Calculated properties

Q: What does a learned potential, on a structure that the potential relaxed and DFT didn't give for Li2MgZr3Se6 (space group I41/amd)?
A: The MLIP-relaxed volume (no DFT relaxation) is 19.53 Å^3/atom, the ΔEf with both energy and relaxation from an ML potential instead of DFT is -1.440 eV atom⁻¹ and the ΔE_MLIP vs. competing phases (MLIP-relaxed, not DFT-relaxed) is 119 meV per atom.

Q: What does a learned potential, on a structure that the potential relaxed and DFT didn't give for Mo3B7O13Br (space group F-43c)?
A: The MLIP-relaxed volume (no DFT relaxation) is 9.82 Å^3/atom, the ΔEf with both energy and relaxation from an ML potential instead of DFT is -2.111 eV atom⁻¹ and the ΔE_MLIP vs. competing phases (MLIP-relaxed, not DFT-relaxed) is 211 meV per atom.